compound  symmetry  case  method  remark  result
amorphous SiO2/predominantly crystalline HfO2 with an oxide layer of 50% magnesium and 50% tungsten  -  -  r²SCAN  a learned potential made the glass  threshold shift -0.218 V; added thickness 2.943 Å; energy per cation from its crystalline oxide 0.034 eV
CoIrNi6  P4/mmm, #123  -  r2SCAN-L  -  density of states within about 0.2 eV of the Fermi level 1.418 states/eV per atom; spin polarisation near the Fermi level -64.94 %; largest spin moment on one atom 1.801 μB
TlBa2(OH)7  C2/c  -  r²SCAN  -  static dielectric constant 12
Hg2AgAsO4  Pbam, #55  -  r²SCAN  -  electron mass (along c) 0.17 m_e; electron mass (along b) 0.34 m_e; electron mass (along a) 0.48 m_e
BiAuPdPt  F-43m, #216  Bi-site Mg (MgBi), 1-in-8 replacement  r²SCAN  -  substitution energy -1.3 eV
1L-MoS2/1L-WSeTe  -  -  r2SCAN+rVV10 with HSE06 band edges  this method failed a lab check: barrier for holes  hole barrier from the lower sheet into the upper 1.497 eV
γ-tellurium dioxide  -  H interstitial defect (H_i)  derived from the study of a defect (r2SCAN, against HSE06's band edges), and from the study of self-trapping (r2SCAN, with the carrier's self-interaction removed)  -  cost of replacing a hole by a proton -1.34 eV
Dy4Te3S4  C2/m, #12  -  HSE  -  electronic permittivity 7.32; refractive index 2.71; birefringence 0.319; reflectance below the gap 0.212; electronic polarisability 48.5 Å³ per formula unit
Ni3Co2  R-3m, #166  -  r²SCAN  -  field gradient Vzz (Co) 3.00 ×10²¹ V/m²; field gradient's asymmetry (Co) 0.00; quadrupole coupling size (Co) 30.5 MHz; highest NQR line (Co) 6.53 MHz
Zn3Ba2As2O2  I4/mmm, #139  -  HSE  -  calculated least direct gap 1.16 eV; calculated band gap with spin-orbit coupling 0.95 eV; calculated least direct gap with spin-orbit coupling 1.04 eV
PaCuSrS4  P21/m, #11  -  r²SCAN  -  electron density of states mass 15 m_e; effective density of conduction states at 300 K 1.5e+21 per cm³; distance to the next conduction band 0.00 eV; hole mass 0.72 m_e; hole density of states mass 2.2 m_e; effective density of valence states at 300 K 8.4e+19 per cm³
zirconium tungstate (ZrW2O8)  Pmn21, #31  -  r2SCAN + spin-orbit coupling  -  valence spin splitting 0.00 meV; conduction spin splitting 0.00 meV; conduction spin splitting coefficient α 0.06 eV Å